According to MACE-MPA-0 (machine-learned potential), tungsten(VI) oxide (space group Cmcm) has a cell volume of 231.6 Å³ and a number of atoms in the cell of 16.

At the HSE06 level, Y2GaSb4 (space group P-4m2) shows a unit-cell volume (Z = 1) of 189.3 Å³.

According to PBE+U, Na2Ni4Zn2O7 (space group P42nm) has a unit cell volume of 356.4 Å³ and a number of atoms in the cell of 30.

According to r2SCAN+rVV10, bismuth telluride (space group C2/m) has a conventional cell volume of 693.4 Å³ and a number of atoms in the cell of 20.

At the PBEsol level, YTi2N3 (space group I4/mmm) shows a volume of the unit cell (12 atoms) of 132.2 Å³ and a volume per atom of 11.02 Å³.

According to PBEsol, LiNi3Cu3Ge (space group Amm2) has a unit-cell volume (16 atoms) of 179.9 Å³ and a volume per atom of 11.24 Å³.

At the PBEsol level, TeSeO4 (space group Ima2) shows a unit cell volume (Z = 4) of 371.6 Å³.

At the LDA level, ZnNbF6 (space group P312) shows a cell volume (Z = 1) of 95.37 Å³ and a volume per atom of 11.92 Å³.